First-principles data

half-Heusler CoMnTe (+3% strain applied along the [111] axis) was studied in DFT (PBEsol), where its electronic density of states near the Fermi level (within about 0.2 eV) equals 0.423 states/eV per atom, its mean Fermi velocity ⟨vF⟩ equals 4.539 10⁵ m/s, its spin polarization P close to the Fermi level equals 99.99 %, its maximum spin magnetic moment on a single atom equals 3.459 μ_B, its strain energy per atom equals 6.072 meV atom⁻¹ and its uniaxial stress σ (positive in tension) equals 3.976 GPa.
Within DFT (r2SCAN), AuGeSc (P6_3mc) (-0.5% strain applied along the [11-20] axis) is found to have an electronic density of states near the Fermi level (within about 0.2 eV) of 0.322 states/eV per atom, a strain energy per atom of 0.182 meV atom⁻¹ and a uniaxial stress σ (positive in tension) of -0.623 GPa.
Within BEEF-vdW, Cu3Ga2Pt3 (Pmmm) (at the lattice parameters of Ag3Cu3Ga2) is found to have an electronic density of states near the Fermi level (within about 0.2 eV) of 0.293 states/eV per atom.
lanthanum nickel carbide (Amm2) was studied in DFT (LDA), where its electronic density of states near the Fermi level (within about 0.2 eV) equals 0.507 states/eV per atom and its mean Fermi velocity ⟨vF⟩ equals 3.004 10⁵ m/s.
CoO2Pd delafossite (-1% strain applied along the [0001] axis) was studied in hybrid DFT (HSE06), where its electronic density of states near the Fermi level (within about 0.2 eV) equals 0.075 states/eV per atom, its strain energy per atom equals 1.864 meV atom⁻¹ and its uniaxial stress σ (positive in tension) equals -5.889 GPa.
Within BEEF-vdW, CuTa (Cmcm) is found to have an electronic density of states near the Fermi level (within about 0.2 eV) of 0.701 states/eV per atom and a mean Fermi velocity ⟨vF⟩ of 3.964 10⁵ m/s.
Within vdW-DF-cx, Nb4Se3S (P-6m2) (at 10 GPa) (remark: doubtful: the average over energy may be far from the value at the Fermi level itself, and can even change the other way) is found to have an electronic density of states near the Fermi level (within about 0.2 eV) of 0.512 states/eV per atom.
V4FeW3 (Im-3m) (+1.8% shear strain between [110] and [001]) was studied in AM05, where its electronic density of states near the Fermi level (within about 0.2 eV) equals 0.543 states/eV per atom, its strain energy per atom equals 1.087 meV atom⁻¹ and its shearing stress equals 1.524 GPa.
Rh3Sc2Y (P4/mmm) was studied in MS-B86bl (remark: doubtful), where its electronic density of states near the Fermi level (within about 0.2 eV) equals 0.333 states/eV per atom.
Within DFT (r2SCAN), AsLa2Te (P4/mmm) (at the lattice parameters of La2AsSe) is found to have an electronic density of states near the Fermi level (within about 0.2 eV) of 0.363 states/eV per atom and a mean Fermi velocity ⟨vF⟩ of 7.190 10⁵ m/s.
Within DFT (r2SCAN), ClN2Sr2 (C2/c) (-3% (001) biaxial strain, out-of-plane dimension fixed) is found to have an electronic density of states near the Fermi level (within about 0.2 eV) of 0.413 states/eV per atom, a strain energy per atom of 13.91 meV atom⁻¹ and a mean biaxial stress (tension positive) of -4.096 GPa.
Within WC, AgSn3Sr (I4mm) is found to have an electronic density of states near the Fermi level (within about 0.2 eV) of 0.301 states/eV per atom.